Computed values

Crystal & Symmetry & Theory & Result \\
\hline
Al$_{6}$Sr$_{13}$Ge$_{8}$O & C2/m, no. 12 & r²SCAN & Sr 4d partial density of states at the Fermi level per eV per Sr atom 0.22; Al 3p partial density of states at the Fermi level per eV per Al atom 0.28; Ge 4s partial density of states at the Fermi level per eV per Ge atom 0.003; Ge 4p partial density of states at the Fermi level per eV per Ge atom 0.18; O 2p partial density of states at the Fermi level per eV per O atom 0.019 \\
AgPt$_{4}$Ca$_{2}$Sb$_{3}$ & P$\bar{4}$m2, no. 115 & r²SCAN & Ca 3d partial density of states at the Fermi level per eV per Ca atom 0.27; Pt 5d partial density of states at the Fermi level per eV per Pt atom 0.32; Ag 4d partial density of states at the Fermi level per eV per Ag atom 0.054; Sb 5s partial density of states at the Fermi level per eV per Sb atom 0.044; Sb 5p partial density of states at the Fermi level per eV per Sb atom 0.41 \\
Ga$_{2}$InCa$_{8}$ & C2/m, no. 12 & r²SCAN & Ca 3d partial density of states at the Fermi level per eV per Ca atom 0.24; In 5s partial density of states at the Fermi level per eV per In atom 0.008; In 5p partial density of states at the Fermi level per eV per In atom 0.13; Ga 4s partial density of states at the Fermi level per eV per Ga atom 0.005; Ga 4p partial density of states at the Fermi level per eV per Ga atom 0.11 \\
PtIr$_{3}$Ca$_{2}$Ge$_{4}$ & P$\bar{4}$m2, no. 115 & r²SCAN & Ca 3d partial density of states at the Fermi level per eV per Ca atom 0.41; Ir 5d partial density of states at the Fermi level per eV per Ir atom 0.61; Pt 5d partial density of states at the Fermi level per eV per Pt atom 0.27; Ge 4s partial density of states at the Fermi level per eV per Ge atom 0.040; Ge 4p partial density of states at the Fermi level per eV per Ge atom 0.46 \\
Ru$_{4}$FeSr$_{10}$O$_{20}$ & I4/m, no. 87 & r2SCAN+U & Sr 4d partial density of states at the Fermi level per eV per Sr atom 0.011; Fe 3d partial density of states at the Fermi level per eV per Fe atom 0.067; Ru 4d partial density of states at the Fermi level per eV per Ru atom 0.52; O 2p partial density of states at the Fermi level per eV per O atom 0.055 \\
Pd$_{4}$Mg$_{3}$Si & I4/mmm, no. 139 & r²SCAN & Pd 4d partial density of states at the Fermi level per eV per Pd atom 0.25; Si 3p partial density of states at the Fermi level per eV per Si atom 0.62 \\
ZrHfLa$_{2}$P$_{4}$ & P2/m, no. 10 & r²SCAN & La 5d partial density of states at the Fermi level per eV per La atom 0.39; La 4f partial density of states at the Fermi level per eV per La atom 0.12; Hf 5d partial density of states at the Fermi level per eV per Hf atom 0.59; Zr 4d partial density of states at the Fermi level per eV per Zr atom 0.81; P 3p partial density of states at the Fermi level per eV per P atom 0.11 \\
YAgAl2 & Cmcm & r²SCAN & Y 4d partial density of states at the Fermi level per eV per Y atom 0.75; Ag 4d partial density of states at the Fermi level per eV per Ag atom 0.089; Al 3p partial density of states at the Fermi level per eV per Al atom 0.27 \\